Simulation summary

At the HSE12+SOC level, AuAg2Sn (P4/mmm) shows a density of states within about 0.2 eV of the Fermi level of 0.249 states/eV per atom and a mean Fermi velocity of 13.11 10⁵ m/s.
At the DFT (r2SCAN) level, BaZnPF (P4/nmm) shows a percent change of axes for 1 percent of volume (a) of 0.30 and a percent change of axes for 1 percent of volume (c) of 0.40.
At the HSE06 + SOC level, mobile holes (h⁺) in RhSi (P21/c) shows a highest power factor over relaxation time (300 K) of 2.5 ×10¹⁰ W/(m K² s), a highest power factor over relaxation time (600 K) of 8.1 ×10¹⁰ W/(m K² s) and a highest power factor over relaxation time (900 K) of 17 ×10¹⁰ W/(m K² s).
At the hybrid DFT (HSE06) level, a randomly mixed alloy of Mg0.875Ni0.125S (Fm-3m) shows a calculated band gap of 3.1 eV.
At the r2SCAN+rVV10 level, LiSr2PuSe4 (P2/m) shows a distance to the next valence band of its spin of 0.00 eV.
According to r2SCAN+rVV10, PbAu2F8 (P-1) has a density of 8.16 g/cm³, an energy above competing phases of 122 meV/atom and a cohesive energy of 3.12 eV/atom.
According to r2SCAN+U, Na10Mn2O9 (P-1) has an other spins edge below the valence band top of 0.47 eV and an other spins edge above the conduction band bottom of 0.95 eV.
According to hybrid DFT (HSE06), LiRaH3 (Pm-3m) has a calculated least direct gap of 4.18 eV, a calculated band gap with spin-orbit coupling of 3.39 eV and a calculated least direct gap with spin-orbit coupling of 4.20 eV.
According to hybrid DFT (HSE06), delafossite CuScO2 (R-3m) has an energy of formation of -2.5 eV per atom.
According to r2SCAN+rVV10, a-La2O3–ZrO2 (49.3 mol% La2O3, 50.7 mol% ZrO2) (remark: a learned potential made the glass) has a mean Born charge (La) of 4.15 e, a mean Born charge (O) of -2.63 e and a mean Born charge (Zr) of 4.88 e.
According to DFT (r2SCAN), Sr3Ni4Ga2 (C2/m) has a states at the Fermi level of 0.56 per eV per atom.
According to r2SCAN+U, Tl3Cu2CrF9 (C2/m) has a magnetisation of 0.21 T and a spin polarisation at Fermi level of -100 %.
At the hybrid DFT (HSE06) level, InSbF6 (C2/m) (+3% uniaxial strain parallel to [100]) shows a calculated band gap of 4.1 eV.
According to PET-OMAD-S (machine-learned potential), LaBiO2Br2 (P4mm) (remark: doubtful: it relaxed to a cell whose proportions differ from the given one's by over 8%) has an elastic constant C44 of 1.07 GPa, a Poisson's ratio (Hill average) of 0.331, a longitudinal speed of sound in a polycrystal of 3.167 km/s, a transverse speed of sound in a polycrystal of 1.591 km/s and an elastic Debye temperature of 188.2 K.
At the r2SCAN with HSE06 band edges level, interstitial lithium (Li_i) in K4(H2P2O7)2·H2O (C2/c) (at the chemical potential limit most favorable to the defect) (remark: further charges may be stable) shows a formation energy with Fermi level in mid gap of 1.19 eV.
According to r2SCAN + SOC, C16H12Cl2O2 (P-1) has a valence spin splitting of 0.00 meV, a valence spin splitting coefficient α of 0.00 eV Å, a conduction spin splitting of 0.00 meV and a conduction spin splitting coefficient α of 0.00 eV Å.